Calculated properties

Compound; Symmetry; Theory; Remark; Result
La₃O₂₄Y₁₃; P1; r2SCAN; signs depend on the cell's orientation; "nonlinear optical coefficient d11 0.34 pm/V; nonlinear optical coefficient d22 0.22 pm/V; nonlinear optical coefficient d12 -0.20 pm/V; nonlinear optical coefficient d33 -0.16 pm/V; nonlinear optical coefficient d14 -0.11 pm/V; nonlinear optical coefficient d23 -0.07 pm/V"
Ca2GeB2O7; P-421m; r2SCAN; signs depend on the cell's orientation; nonlinear optical coefficient d14 0.03 pm/V
AlAsIn₂Se₃; Cm; r2SCAN; signs depend on the cell's orientation; "nonlinear optical coefficient d32 54.2 pm/V; nonlinear optical coefficient d11 -44.4 pm/V; nonlinear optical coefficient d31 -24.6 pm/V; nonlinear optical coefficient d13 23.1 pm/V; nonlinear optical coefficient d33 14.4 pm/V; nonlinear optical coefficient d12 4.98 pm/V"
Ba₂MgSb₂; Cmc2₁; r2SCAN; signs depend on the cell's orientation; "nonlinear optical coefficient d32 -8.76 pm/V; nonlinear optical coefficient d33 4.32 pm/V; nonlinear optical coefficient d31 4.30 pm/V"
half-Heusler RhSnTa; -; r2SCAN; signs depend on the cell's orientation; nonlinear optical coefficient d14 81.4 pm/V
gallium antimonate (GaSbO₄); I4₁md; r2SCAN; signs depend on the cell's orientation; "nonlinear optical coefficient d33 -0.23 pm/V; nonlinear optical coefficient d31 -0.10 pm/V"
BCu₂GaSe₄; I4̄; r2SCAN; signs depend on the cell's orientation; "nonlinear optical coefficient d31 -44.0 pm/V; nonlinear optical coefficient d14 -28.2 pm/V"
AsB₂P; I4̄2d; r2SCAN; signs depend on the cell's orientation; nonlinear optical coefficient d14 12.6 pm/V
Al2GeSe; I-42d; r2SCAN; signs depend on the cell's orientation; nonlinear optical coefficient d14 -48.8 pm/V
BaSb; P6̄m2; r2SCAN; signs depend on the cell's orientation; nonlinear optical coefficient d22 -9.57 pm/V
B3 beryllium sulfide; -; r2SCAN; signs depend on the cell's orientation; nonlinear optical coefficient d14 2.68 pm/V
Se2S; C2; r2SCAN; signs depend on the cell's orientation; "nonlinear optical coefficient d16 -122 pm/V; nonlinear optical coefficient d22 44.8 pm/V; nonlinear optical coefficient d23 -27.8 pm/V; nonlinear optical coefficient d14 -9.17 pm/V"
ordered Sc₀.₂₅Ga₀.₇₅N; Cm; r2SCAN; signs depend on the cell's orientation; "nonlinear optical coefficient d31 -8.86 pm/V; nonlinear optical coefficient d32 8.41 pm/V; nonlinear optical coefficient d12 3.95 pm/V; nonlinear optical coefficient d11 -3.87 pm/V; nonlinear optical coefficient d33 2.17 pm/V; nonlinear optical coefficient d13 1.95 pm/V"
Cu₂RbSe₄Ta; Ama2; r2SCAN; signs depend on the cell's orientation; "nonlinear optical coefficient d31 10.4 pm/V; nonlinear optical coefficient d32 -8.67 pm/V; nonlinear optical coefficient d33 -2.83 pm/V"
Ca₅F₂N₄Ti; Amm2; r2SCAN; signs depend on the cell's orientation; "nonlinear optical coefficient d32 -12.3 pm/V; nonlinear optical coefficient d31 8.60 pm/V; nonlinear optical coefficient d33 6.12 pm/V"
TbAgTe2; P-421m; r2SCAN; signs depend on the cell's orientation; nonlinear optical coefficient d14 -2.87 pm/V
18H-silicon carbide; -; r2SCAN; signs depend on the cell's orientation; "nonlinear optical coefficient d33 9.39 pm/V; nonlinear optical coefficient d31 -5.76 pm/V; nonlinear optical coefficient d22 0.00 pm/V"
γ-indium(III) selenide; P6₁; r2SCAN; signs depend on the cell's orientation; "nonlinear optical coefficient d33 -20.7 pm/V; nonlinear optical coefficient d31 6.30 pm/V"
BeSnAsP; I212121; r2SCAN; signs depend on the cell's orientation; nonlinear optical coefficient d14 -37.1 pm/V
Ag₂BeSe₄Sn; I4̄; r2SCAN; signs depend on the cell's orientation; "nonlinear optical coefficient d31 71.7 pm/V; nonlinear optical coefficient d14 70.9 pm/V"
Ba7Cl2F12; P-6; r2SCAN; signs depend on the cell's orientation; "nonlinear optical coefficient d11 0.14 pm/V; nonlinear optical coefficient d22 0.08 pm/V"
AlGaTe₄Zn; I4̄; r2SCAN; signs depend on the cell's orientation; "nonlinear optical coefficient d14 71.5 pm/V; nonlinear optical coefficient d31 -8.37 pm/V"
PZT 50/50 (Pb₂ZrTiO₆); Cm; r2SCAN; signs depend on the cell's orientation; "nonlinear optical coefficient d13 -9.69 pm/V; nonlinear optical coefficient d11 -8.54 pm/V; nonlinear optical coefficient d12 3.31 pm/V; nonlinear optical coefficient d32 2.02 pm/V; nonlinear optical coefficient d33 1.21 pm/V; nonlinear optical coefficient d31 -0.27 pm/V"
lithium aluminum selenide (LiAlSe₂); Pna2₁; r2SCAN; signs depend on the cell's orientation; "nonlinear optical coefficient d33 5.58 pm/V; nonlinear optical coefficient d31 -3.54 pm/V; nonlinear optical coefficient d32 -3.20 pm/V"
Cu₂O₂SeTeY₂; P4mm; r2SCAN; signs depend on the cell's orientation; "nonlinear optical coefficient d33 -3.78 pm/V; nonlinear optical coefficient d31 1.15 pm/V"